DFT results

compound; space group; theory; total spin moment per formula unit [μB]
MgN2Zn2; P-3m1, #164; HSE06; 0.00
F2Hg2Sr2Te3; I-4m2, #119; r2SCAN; 0.00